Q: What does r2SCAN give for the Ta3Sb(210) surface (Pm-3n)?
A: The surface energy σ is 2.3 J/m².

Q: What does r2SCAN give for HfRuIn5 (P4/mmm)?
A: The DOS at the Fermi level is 0.42 per eV per atom.

Q: What does r²SCAN + SOC give for MgVFe4 (F-43m)?
A: The V orbital magnetic moment (spin quantization axis along a) is -0.034 Bohr magnetons and the Fe orbital magnetic moment (spin quantization axis along a) is 0.039 Bohr magnetons.

Task: estimate the r2SCAN result for K2Cu2Pt3S8 (C2/m) (elements: metals).
Answer: minimum site-exchange energy of two unlike atoms 1.86 eV

Task: estimate the r2SCAN result for MgPd6Pt5 (Cmmm).
Answer: mean atoms-in-molecules (AIM) charge on Mg 1.64 e, mean atoms-in-molecules (AIM) charge on Pd -0.04 e and mean atoms-in-molecules (AIM) charge on Pt -0.28 e

Q: What does PET-OMat-S (machine-learned potential) give for NbWIrO9 (P3m1)?
A: The lowest zone-center optical phonon frequency (negative if imaginary) is 117.6 1/cm.

Task: estimate the r2SCAN result for Cu5AuGe2 (I4/mmm).
Answer: computed band gap Eg 0.0 eV

Task: estimate the r²SCAN+rVV10 result for Li15Mg9Pd11AgSn12 (P3m1).
Answer: bulk modulus B0 77 GPa

Q: What does PET-OMat-S (machine-learned potential) give for Ta3HfW2 (P4/mmm)?
A: The bulk modulus B0 is 182 GPa.

Task: estimate the r2SCAN result for Cu4P3S4 (P-1) (-0.8% biaxial strain in the (001) plane).
Answer: strain-induced change in total energy 0.723 meV per atom and average in-plane stress (σxx + σyy)/2 (tensile > 0) -0.883 GPa

Q: What does LDA give for rhodium replacing platinum (site 1 of 2) in VPt3S8 (P-3m1) (1 in 9) (remark: doubtful: it includes the strain energy of another functional's geometry)?
A: The ΔE_sub is -0.5 eV.

Q: What does r2SCAN give for La2YAu (Imm2)?
A: The imaginary part of the dielectric constant due to interband transitions at 0.5 eV is 108, the imaginary part of the dielectric constant due to interband transitions at 0.75 eV is 50, the imaginary part of the dielectric constant due to interband transitions at 1 eV is 35, the imaginary part of the dielectric constant due to interband transitions at 1.25 eV is 29, the imaginary part of the dielectric constant due to interband transitions at 1.5 eV is 23 and the imaginary part of the dielectric constant due to interband transitions at 2 eV is 20.

Task: estimate the r2SCAN result for InGeSbO6 (P42nm).
Answer: maximum e33 over all directions 0.11 C m⁻², highest longitudinal piezoelectric charge constant d 0.6 pC/N, maximum shear piezoelectric coefficient d 1.4 pC/N, hydrostatic d coefficient magnitude 0.1 pC/N, max. longitudinal piezo voltage constant g 5.0 mV m/N and square of the maximum thickness-mode electromechanical coupling factor 0.0 %

Task: estimate the EAM (force field) result for Co4PdNi (P-6m2).
Answer: C44 51.92 GPa, Poisson's ratio (Voigt–Reuss–Hill average) 0.351, longitudinal acoustic velocity (polycrystalline average) 5.182 km/s, S-wave velocity of the polycrystalline material 2.483 km/s and Debye temperature derived from elastic moduli 364.6 K

Q: What does r²SCAN+rVV10 give for Bi2CrSe4 (C2/m)?
A: The EF-referenced center of mass of the occupied Se 4p partial DOS is -3.64 eV.

Q: What does r2SCAN give for Co5RuGa6 (Cmmm)?
A: The DOS at the Fermi level is 0.21 per eV per atom.